Crystal & Symmetry & Method & Principal EFG component V_zz at the O site [×10²¹ V/m²] & Oxygen electric field gradient (EFG) asymmetry parameter & O quadrupolar coupling magnitude [MHz] & max. NQR freq. (O) [MHz] \\
\hline
C11H9F2N3O & P-1 & r²SCAN+rVV10 & -17.7 & 0.23 & 11.0 & 3.26 \\